DFT results

Within r2SCAN, In2Pt8Pd in Immm, No. 71 is found to have a (ρλ)_max (worst transport axis) of 16.9 ×10⁻¹⁶ Ω m².
Within r2SCAN, Sr2MnPd3Ge4 in P-4m2 is found to have a (ρλ)_max (worst transport axis) of 48.8 ×10⁻¹⁶ Ω m² and a charge-current spin polarization Pj of 25 %.
Within r2SCAN, Pt3Pd12Mg in P4/mmm, No. 123 is found to have a (ρλ)_max (worst transport axis) of 14.6 ×10⁻¹⁶ Ω m² and a charge-current spin polarization Pj of 16 %.
Within r2SCAN, Pt4Rh4Nb in I4/mmm, No. 139 is found to have a (ρλ)_max (worst transport axis) of 8.27 ×10⁻¹⁶ Ω m².
In2NiY5 in Pbam, No. 55 was studied in r2SCAN, where its (ρλ)_max (worst transport axis) equals 38.8 ×10⁻¹⁶ Ω m² and its charge-current spin polarization Pj equals 3 %.
Within r2SCAN, Mg2Ru2Sn in P4/mbm is found to have a (ρλ)_max (worst transport axis) of 28.0 ×10⁻¹⁶ Ω m² and a charge-current spin polarization Pj of 5 %.
Within r2SCAN+rVV10, YLa3Sb2 in Ibam, No. 72 is found to have a (ρλ)_max (worst transport axis) of 108 ×10⁻¹⁶ Ω m² and a charge-current spin polarization Pj of 23 %.
ZrAu4In in Cmmm was studied in r2SCAN, where its (ρλ)_max (worst transport axis) equals 33.1 ×10⁻¹⁶ Ω m².
Zn3FeTi8 in P4/mmm, No. 123 was studied in r2SCAN, where its (ρλ)_max (worst transport axis) equals 46.3 ×10⁻¹⁶ Ω m².
Within r2SCAN, Pt2NiSc in P4/mmm, No. 123 is found to have a (ρλ)_max (worst transport axis) of 16.0 ×10⁻¹⁶ Ω m² and a charge-current spin polarization Pj of -11 %.
TiZnAl2 in P4/mmm was studied in r2SCAN, where its (ρλ)_max (worst transport axis) equals 15.0 ×10⁻¹⁶ Ω m².
Pd2Ni2TiHf2As4 in Pm, No. 6 was studied in r2SCAN, where its (ρλ)_max (worst transport axis) equals 338 ×10⁻¹⁶ Ω m².
Within r2SCAN, La5N4F in Immm, No. 71 is found to have a (ρλ)_max (worst transport axis) of 33.4 ×10⁻¹⁶ Ω m².
Within r2SCAN, Al8Ag3La3 in Immm, No. 71 is found to have a (ρλ)_max (worst transport axis) of 53.1 ×10⁻¹⁶ Ω m².
Ga3Sm5 in I4/mcm, No. 140 was studied in r2SCAN, where its (ρλ)_max (worst transport axis) equals 70.8 ×10⁻¹⁶ Ω m² and its charge-current spin polarization Pj equals -12 %.
Within r2SCAN, Pd7Te3 in C2/m, No. 12 is found to have a (ρλ)_max (worst transport axis) of 22.0 ×10⁻¹⁶ Ω m².
Within r2SCAN, Ta5Ti5Ge6 in Amm2, No. 38 is found to have a (ρλ)_max (worst transport axis) of 40.7 ×10⁻¹⁶ Ω m².
ZnPdY in C2/m, No. 12 was studied in r2SCAN, where its (ρλ)_max (worst transport axis) equals 22.1 ×10⁻¹⁶ Ω m².
In2Ti6S in P-62m, No. 189 was studied in r2SCAN, where its (ρλ)_max (worst transport axis) equals 49.6 ×10⁻¹⁶ Ω m².
Within r2SCAN, Y2TiRh4P3 in P-4m2 is found to have a (ρλ)_max (worst transport axis) of 29.9 ×10⁻¹⁶ Ω m².
Within r2SCAN, BiSn4In5 in P4/mmm, No. 123 is found to have a (ρλ)_max (worst transport axis) of 11.3 ×10⁻¹⁶ Ω m².
Within r2SCAN, Ni8Y2P in Amm2, No. 38 is found to have a (ρλ)_max (worst transport axis) of 22.0 ×10⁻¹⁶ Ω m² and a charge-current spin polarization Pj of 16 %.
Cr2PtO6 in Pnnm, No. 58 was studied in r2SCAN+U, where its (ρλ)_max (worst transport axis) equals 528 ×10⁻¹⁶ Ω m² and its charge-current spin polarization Pj equals 100 %.
Within r2SCAN, CuLaAsP in Imm2, No. 44 is found to have a (ρλ)_max (worst transport axis) of 43.2 ×10⁻¹⁶ Ω m².
Pt2Ni5Fe in Pbam, No. 55 was studied in r2SCAN, where its (ρλ)_max (worst transport axis) equals 11.0 ×10⁻¹⁶ Ω m² and its charge-current spin polarization Pj equals 70 %.
Zn3Ag2Y in P6/mmm, No. 191 was studied in r2SCAN, where its (ρλ)_max (worst transport axis) equals 13.9 ×10⁻¹⁶ Ω m².
Within r2SCAN, Sn2In3Mg8 in Cmmm, No. 65 is found to have a (ρλ)_max (worst transport axis) of 77.7 ×10⁻¹⁶ Ω m².
Within r2SCAN, Ga5PdCa in P4/mmm, No. 123 is found to have a (ρλ)_max (worst transport axis) of 17.7 ×10⁻¹⁶ Ω m².
Within r2SCAN, Y4C in P-3m1, No. 164 is found to have a (ρλ)_max (worst transport axis) of 366 ×10⁻¹⁶ Ω m² and a charge-current spin polarization Pj of 16 %.
Sr2ZnSi in P21/m was studied in r2SCAN, where its (ρλ)_max (worst transport axis) equals 591 ×10⁻¹⁶ Ω m².
Within r2SCAN, Ru3Zr3Ge2B in P-62m, No. 189 is found to have a (ρλ)_max (worst transport axis) of 120 ×10⁻¹⁶ Ω m².
GaInPd6 in P4/mmm, No. 123 was studied in r2SCAN, where its (ρλ)_max (worst transport axis) equals 10.4 ×10⁻¹⁶ Ω m².